DFT results

Ni<sub>5</sub>AlSe<sub>2</sub> (#139) by PBEsol+DMFT => electronic heat capacity coefficient γ 14.096 mJ/(mol K²)
TiMnFe (Imma) by r2SCAN => cohesive energy 4.35 eV/atom, states at Fermi level 0.64 per eV per atom, unenhanced Sommerfeld coefficient 4.53 mJ/(mol K²), density 6.53 g/cm³
ordered Y<sub>2</sub>Ge<sub>0.5</sub>Si<sub>0.5</sub>S (#119) by r2SCAN => energy above hull 10 meV/atom, cohesive energy 5.54 eV/atom, states at Fermi level 0.15 per eV per atom, unenhanced Sommerfeld coefficient 1.40 mJ/(mol K²), density 4.62 g/cm³
TiNbSi4 (C2/m), (110) surface, 10.2 Å film by PBEsol+DMFT => electronic heat capacity coefficient γ 7.482 mJ/(mol K²)
Sc<sub>3</sub>ZrC<sub>2</sub>Se<sub>2</sub> (#156) by r2SCAN => energy above hull 29 meV/atom, cohesive energy 6.14 eV/atom, states at Fermi level 0.31 per eV per atom, unenhanced Sommerfeld coefficient 5.76 mJ/(mol K²), density 5.17 g/cm³
dilithium biphenyldicarboxylate (C14H8Li2O4) (#14) by r²SCAN+rVV10 => vibrational entropy (50 K) 28 J/(mol K), vibrational entropy (100 K) 76 J/(mol K), vibrational entropy (200 K) 174 J/(mol K), vibrational entropy (298 K) 269 J/(mol K), vibrational entropy (600 K) 526 J/(mol K), vibrational entropy (1000 K) 790 J/(mol K)
amorphous Hf<sub>0.5</sub>Y<sub>0.33</sub>Zr<sub>0.17</sub>O<sub>1.29</sub>N<sub>0.36</sub> by r²SCAN+rVV10 (remark: a learned potential made the glass) => vibrational entropy at 300 K 2.50 k_B per atom, zero-point energy 64.6 meV/atom
Ir<sub>2</sub>Co<sub>3</sub>Ag (#25) by PBEsol+DMFT => electronic heat capacity coefficient γ 66.12 mJ/(mol K²)
V<sub>2</sub>CS (#194) by r2SCAN => energy above hull 116 meV/atom, cohesive energy 5.82 eV/atom, states at Fermi level 0.68 per eV per atom, unenhanced Sommerfeld coefficient 6.36 mJ/(mol K²), density 5.37 g/cm³
NbAu<sub>2</sub> (001) surface (#63), t<sub>film</sub> = 4.8 Å by PBEsol+DMFT => electronic heat capacity coefficient γ 3.357 mJ/(mol K²)
Ca<sub>3</sub>Rh<sub>4</sub>Ge<sub>4</sub> (#71) by r2SCAN => energy above hull 54 meV/atom, cohesive energy 4.75 eV/atom, states at Fermi level 0.41 per eV per atom, unenhanced Sommerfeld coefficient 10.6 mJ/(mol K²), density 6.37 g/cm³
HoFe3Au2 (P6/mmm), on the lattice of HoFe3Cu2 by PBEsol+DMFT => electronic heat capacity coefficient γ 78.84 mJ/(mol K²)
Zr<sub>2</sub>Au<sub>3</sub>Zn<sub>3</sub> (#160) by r2SCAN => energy above hull 25 meV/atom, cohesive energy 3.70 eV/atom, states at Fermi level 0.21 per eV per atom, unenhanced Sommerfeld coefficient 4.00 mJ/(mol K²), density 11.58 g/cm³, formation energy with spin-orbit coupling -0.465 eV/atom
magnesium selenate (MgSeO4) (#63) by r2SCAN => vibrational entropy (50 K) 5.4 J/(mol K), vibrational entropy (100 K) 22.8 J/(mol K), vibrational entropy (200 K) 65.4 J/(mol K), vibrational entropy (298 K) 103.2 J/(mol K), vibrational entropy (600 K) 188.4 J/(mol K), vibrational entropy (1000 K) 259.8 J/(mol K)
Ca3Si4 (Immm) by r2SCAN => energy above hull 26 meV/atom, cohesive energy 4.07 eV/atom, states at Fermi level 0.47 per eV per atom, unenhanced Sommerfeld coefficient 7.70 mJ/(mol K²), density 2.47 g/cm³
Fe<sub>3</sub>SnGe, (10-11) film, ca. 8 Å thick, in the ordered crystal's own setting, outermost Fe sites occupied by Os by PBEsol+DMFT => electronic heat capacity coefficient γ 93.00 mJ/(mol K²)
Ba<sub>3</sub>PtAu (#65) by r2SCAN => energy above hull 69 meV/atom, cohesive energy 3.72 eV/atom, states at Fermi level 0.79 per eV per atom, unenhanced Sommerfeld coefficient 9.30 mJ/(mol K²), density 6.87 g/cm³, formation energy with spin-orbit coupling -0.647 eV/atom
V5W4Rh (P4/mmm) by r2SCAN => energy above hull 58 meV/atom, cohesive energy 6.21 eV/atom, states at Fermi level 0.67 per eV per atom, unenhanced Sommerfeld coefficient 15.8 mJ/(mol K²), density 12.71 g/cm³, formation energy with spin-orbit coupling -0.137 eV/atom
Ag9In4 with Au on 7 of 36 Ag sites by r2SCAN => volume change on forming from the elements -6.06 %, heat of formation -0.1016 eV/atom, energy above competing phases 0.031 eV/atom
Y<sub>4</sub>CoCuS<sub>2</sub> (#6) by PBEsol+DMFT => electronic heat capacity coefficient γ 13.808 mJ/(mol K²)
Co<sub>3</sub>CuAl<sub>2</sub> (#99) by PBEsol+DMFT => electronic heat capacity coefficient γ 45.864 mJ/(mol K²)
Ni<sub>2</sub>WCu (#123) by PBEsol+DMFT => electronic heat capacity coefficient γ 6.016 mJ/(mol K²)
Ti6ON2 (P-31m) by r²SCAN, harmonic => vibrational entropy at 298 K by r2SCAN 162.0 J/(mol K), highest phonon at Γ without the LO shift by r2SCAN 577 cm⁻¹, most imaginary phonon (negative, or 0 if there is none) by r2SCAN 0 cm⁻¹, lowest optical phonon at Γ (negative if imaginary) by r2SCAN 193 cm⁻¹, mean phonon frequency by r2SCAN 335 cm⁻¹, zero-point energy by r2SCAN 62.3 meV per atom
Y<sub>6</sub>Ni<sub>2</sub>In (#71) by r2SCAN => energy above hull 7 meV/atom, cohesive energy 4.40 eV/atom, states at Fermi level 0.83 per eV per atom, unenhanced Sommerfeld coefficient 17.55 mJ/(mol K²), density 5.49 g/cm³
CaNiIn<sub>2</sub>O<sub>5</sub> (#12) by PET-OMat, harmonic, at constant volume, on a structure that the potential relaxed and DFT didn't => harmonic heat capacity at 298 K by a learned potential 187.2 J/(mol K)
Y4MgAgZn2 (R-3m) by r2SCAN => energy above hull 16 meV/atom, cohesive energy 3.29 eV/atom, states at Fermi level 0.72 per eV per atom, unenhanced Sommerfeld coefficient 13.68 mJ/(mol K²), density 5.34 g/cm³
La<sub>2</sub>Zn<sub>12</sub>Al<sub>5</sub> (#166) by r2SCAN => energy above hull 38 meV/atom, cohesive energy 2.55 eV/atom, states at Fermi level 0.32 per eV per atom, unenhanced Sommerfeld coefficient 14.4 mJ/(mol K²), density 6.22 g/cm³
K<sub>3</sub>MgBr<sub>6</sub> (#36) by r²SCAN+rVV10 => energy above hull 95 meV/atom, cohesive energy 2.97 eV/atom, states at Fermi level 0.06 per eV per atom, unenhanced Sommerfeld coefficient 1.5 mJ/(mol K²), density 2.85 g/cm³
SrTiPt (P4/nmm), on the lattice of SrHfPt by PBEsol+DMFT => electronic heat capacity coefficient γ 8.211 mJ/(mol K²)
RhZr (Pm-3m) by PBEsol+DMFT => electronic heat capacity coefficient γ 4.620 mJ/(mol K²)
NaC<sub>3</sub>H<sub>2</sub>O<sub>3</sub>N<sub>3</sub>·H<sub>2</sub>O (#2) by r²SCAN+rVV10 => isochoric heat capacity (50 K) 33 J/(mol K), isochoric heat capacity (100 K) 78 J/(mol K), isochoric heat capacity (200 K) 134 J/(mol K), isochoric heat capacity (298 K) 174 J/(mol K), isochoric heat capacity (600 K) 258 J/(mol K), isochoric heat capacity (1000 K) 309 J/(mol K)
Ba<sub>5</sub>P<sub>9</sub> (#43) by r²SCAN+rVV10 => vibrational entropy (50 K) 78 J/(mol K), vibrational entropy (100 K) 200 J/(mol K), vibrational entropy (200 K) 379 J/(mol K), vibrational entropy (298 K) 503 J/(mol K), vibrational entropy (600 K) 735 J/(mol K), vibrational entropy (1000 K) 911 J/(mol K)